We ran r2SCAN on double perovskite IrLiO<sub>6</sub>Pr<sub>2</sub> and found that its unit cell volume (20 atoms) is 244.0 Å³.
When Si<sub>4</sub>VW (C2/m) is calculated with r2SCAN, the volume of the unit cell is 156.0 Å³ and the number of formula units Z is 2.
When BaLa<sub>3</sub>SSb<sub>3</sub> (P-6m2) is calculated with PET-OMat-S (machine-learned potential), the conventional cell volume is 320.1 Å³, the number of atoms in the cell is 8 and the volume per atom is 40.01 Å³.
When CN<sub>4</sub>Nb<sub>5</sub> (R-3m) is calculated with SevenNet-0 (machine-learned potential), the unit cell volume (hexagonal axes) is 334.4 Å³ and the number of formula units Z is 3.
When BaCo<sub>3</sub>La<sub>2</sub>O<sub>9</sub> (Cm) is calculated with r2SCAN+U, the unit cell volume is 705.0 Å³ and the number of formula units Z is 4.
When CuHgS<sub>2</sub> (I-42d) is calculated with HSE06, the volume of the conventional unit cell is 340.8 Å³ and the number of atoms in the cell is 16.
We ran r2SCAN+rVV10 on AlNO<sub>4</sub> (I-4) and found that its unit-cell volume (48 atoms) is 525.6 Å³.
We ran r2SCAN+D3(BJ) on GaSe (Fm-3m) and found that its unit cell volume is 160.8 Å³ and its number of atoms in the cell is 8.
We ran r2SCAN on B<sub>4</sub>CoNi<sub>3</sub> (Pm) and found that its conventional cell volume is 62.68 Å³, its number of formula units Z is 1 and its volume per atom is 7.835 Å³.
We ran MACE-MPA-0 (machine-learned potential) on PdSiTi (Pnma) and found that its unit cell volume (Z = 4) is 178.6 Å³.
When C<sub>2</sub>Nb<sub>2</sub>Ta (P4/mbm) is calculated with AM05, the cell volume V is 117.9 Å³, the number of formula units Z is 2 and the volume per atom is 11.79 Å³.
We ran r2SCAN on Cu<sub>2</sub>S<sub>3</sub>Si (Fdd2) and found that its cell volume V is 1674 Å³ and its number of formula units Z is 16.
When AuMnPTi (Amm2) is calculated with r2SCAN+rVV10, the volume of the conventional unit cell (Z = 2) is 127.0 Å³.
When AsCl<sub>6</sub>Cs<sub>2</sub>Cu (Fm-3m) is calculated with r2SCAN, the volume of the conventional unit cell is 1043 Å³ and the number of atoms in the cell is 40.
When Ag<sub>3</sub>S<sub>3</sub>Sb (P2<sub>1</sub>/c) is calculated with r2SCAN, the unit cell volume (Z = 4) is 622.2 Å³.
When BiInPb (I4<sub>1</sub>md) is calculated with r2SCAN+rVV10, the unit-cell volume (Z = 4) is 360.7 Å³ and the volume per atom is 30.06 Å³.
When In2Pd4SnSbBi2 (Cm) is calculated with PBEsol, the cell volume V is 442.7 Å³, the number of formula units Z is 2 and the volume per atom is 22.14 Å³.
We ran r2SCAN on Fe3Sb2 (P-6m2) and found that its cell volume V is 84.60 Å³ and its number of atoms in the cell is 5.
When W8Mo (I4/mmm) is calculated with r2SCAN, the unit-cell volume (18 atoms) is 286.0 Å³ and the volume per atom is 15.89 Å³.
When N<sub>3</sub>Sm<sub>2</sub>Zr (P-3m1) is calculated with PBE, the cell volume (6 atoms) is 87.66 Å³.
When As<sub>2</sub>BaCa<sub>2</sub>O<sub>8</sub> (R-3) is calculated with HSE06, the unit cell volume (hexagonal axes) is 531.6 Å³ and the number of formula units Z is 3.
When Cu3AuAg2In4Sn2 (Fmm2) is calculated with PET-OMAD-S (machine-learned potential), the unit cell volume is 976.1 Å³, the number of formula units Z is 4 and the volume per atom is 20.33 Å³.
When N<sub>2</sub>SrZr (P4/nmm) is calculated with r2SCAN, the cell volume is 136.2 Å³, the number of formula units Z is 2 and the volume per atom is 17.02 Å³.
We ran AM05 on Cd3 S1 Se1 Te1 (Cm, #8) and found that its cell volume (12 atoms) is 355.1 Å³ and its volume per atom is 29.59 Å³.